Calculations on Ta6Ba11S26 (P1, No. 1) with r2SCAN+rVV10 yield a C45 of 1.0 GPa, a C46 of -2.0 GPa and a C56 of 3.6 GPa. Calculations on HgCdS2 (Pna21) with r2SCAN+rVV10 and r2SCAN yield a C11 of 82.6 GPa, a C12 of 55.3 GPa, a C13 of 48.1 GPa, a C22 of 82.1 GPa, a C23 of 48.0 GPa and a C33 of 93.9 GPa. Calculations on Nd5As4O12Cl3 (P2/c, No. 13) with r²SCAN yield a C46 of -4.1 GPa. With r²SCAN, we obtain for CuPtGaO4 (Imma) a C44 of 80.4 GPa, a C55 of 67.3 GPa and a C66 of 48.0 GPa. With r2SCAN+rVV10, we obtain for Ag2Ba2SbAs (P-6m2, No. 187) a C11 of 110 GPa, a C12 of 37.4 GPa, a C13 of 26.0 GPa, a C33 of 63.1 GPa and a C44 of 29.0 GPa. With r²SCAN, we obtain for CuNi (Cm, No. 8) a C11 of 284 GPa, a C12 of 118 GPa, a C13 of 147 GPa, a C22 of 299 GPa, a C23 of 153 GPa and a C33 of 271 GPa. With r²SCAN, we obtain for RhNiCo6 (P-6m2, No. 187) a C11 of 343 GPa, a C12 of 204 GPa, a C13 of 134 GPa, a C33 of 423 GPa and a C44 of 88.6 GPa. With r²SCAN, we obtain for In2CoLa (Cmcm, No. 63) a C44 of 47.8 GPa, a C55 of 56.2 GPa and a C66 of 25.6 GPa. With r2SCAN+rVV10, we obtain for La6P2OSe3 (C2/m, No. 12) a C11 of 173 GPa, a C12 of 29.6 GPa, a C13 of 36.6 GPa, a C22 of 138 GPa, a C23 of 72.3 GPa and a C33 of 128 GPa. With r²SCAN, we obtain for CuYbGe (P63/mmc, No. 194) a C11 of 173 GPa, a C12 of 58.1 GPa, a C13 of 58.9 GPa, a C33 of 60.9 GPa and a C44 of 48.5 GPa. With r²SCAN, we obtain for Y3RuGa3 (C2/m) a C44 of 58.2 GPa, a C55 of 39.2 GPa, a C66 of 46.6 GPa, a C15 of -11.7 GPa, a C25 of 9.5 GPa and a C35 of 2.0 GPa. Calculations on In5Mg4Ca (P4/mmm, No. 123) with r²SCAN (remark: elastically unstable) yield a C11 of 43.2 GPa, a C12 of 47.7 GPa, a C13 of 34.2 GPa, a C33 of 74.3 GPa, a C44 of 21.7 GPa and a C66 of 21.3 GPa. With r²SCAN, we obtain for ZnRhTa (P63/mmc, No. 194) a C11 of 324 GPa, a C12 of 194 GPa, a C13 of 116 GPa, a C33 of 412 GPa and a C44 of 41.0 GPa. Calculations on CaNi2RhB (P4/mmm) with r²SCAN yield a C11 of 275 GPa, a C12 of 77.6 GPa, a C13 of 82.1 GPa, a C33 of 331 GPa, a C44 of 53.0 GPa and a C66 of 48.4 GPa. Calculations on Al2Mg3Se6 (R3, No. 146) with r2SCAN+rVV10 and r2SCAN yield a C15 of 0.2 GPa. With r²SCAN, we obtain for La2Ni4ZnAs3 (P-4m2) a C11 of 206 GPa, a C12 of 61.6 GPa, a C13 of 100 GPa, a C33 of 172 GPa, a C44 of 63.7 GPa and a C66 of 41.3 GPa. With r²SCAN, we obtain for columbite-type V2ZnO6 a C11 of 267 GPa, a C12 of 104 GPa, a C13 of 127 GPa, a C22 of 210 GPa, a C23 of 123 GPa and a C33 of 283 GPa. With r2SCAN+rVV10, we obtain for Ag2Cs4SbP (Amm2, No. 38) a C44 of 1.8 GPa, a C55 of 15.0 GPa and a C66 of 4.3 GPa. With r²SCAN, we obtain for Zn2Nb3Ti2 (C2/m, No. 12) a C46 of 0.4 GPa. With r²SCAN, we obtain for Ru2NbTa (P4/mmm, No. 123) a C11 of 436 GPa, a C12 of 142 GPa, a C13 of 182 GPa, a C33 of 355 GPa, a C44 of 74.4 GPa and a C66 of 73.2 GPa. Calculations on SrBi2B4O10 (P-1) with r²SCAN yield a C44 of 27.6 GPa, a C55 of 59.2 GPa, a C66 of 27.2 GPa, a C14 of 5.3 GPa, a C15 of 0.6 GPa and a C16 of 2.6 GPa. With r²SCAN, we obtain for Ni3Co (Imm2, No. 44) a C44 of 71.4 GPa, a C55 of 81.7 GPa and a C66 of 60.3 GPa. With r2SCAN+rVV10 and PBEsol+U, we obtain for InMn2AgTe4 (I-42m, No. 121) a C11 of 54.2 GPa, a C12 of 38.3 GPa, a C13 of 38.2 GPa, a C33 of 52.4 GPa, a C44 of 17.2 GPa and a C66 of 17.2 GPa. With r²SCAN, we obtain for Ba8In8O19 (Cm) a C46 of -1.8 GPa. Calculations on Ir7Ti4Si6 (Im-3m, No. 229) with r²SCAN yield a C11 of 384 GPa, a C12 of 162 GPa and a C44 of 106 GPa. With r²SCAN, we obtain for Ga4Cu2Mg3 (C2/m, No. 12) a C46 of -17.3 GPa. Calculations on C24H20Cd2Cl2N12O2 (P-1, No. 2) with r2SCAN+rVV10 yield a C45 of 0.1 GPa, a C46 of -1.9 GPa and a C56 of -0.3 GPa. With r²SCAN, we obtain for Al3RuNb2 (P63/mmc, No. 194) a C11 of 299 GPa, a C12 of 103 GPa, a C13 of 129 GPa, a C33 of 288 GPa and a C44 of 113 GPa. Calculations on cubic Sm2O3 with r²SCAN yield a C11 of 204 GPa, a C12 of 110 GPa and a C44 of 66.1 GPa. Calculations on Y4N2Te2S (C2/m, No. 12) with r²SCAN yield a C46 of -7.7 GPa. Calculations on Bi14O36Se5 (C2, No. 5) with r²SCAN yield a C44 of 32.2 GPa, a C55 of 36.9 GPa, a C66 of 27.7 GPa, a C15 of 7.9 GPa, a C25 of -2.4 GPa and a C35 of 5.8 GPa. With r²SCAN, we obtain for SnZr2P (R3m, No. 160) a C11 of 136 GPa, a C12 of 91.4 GPa, a C13 of 94.2 GPa, a C33 of 180 GPa, a C44 of 79.4 GPa and a C14 of -18.0 GPa.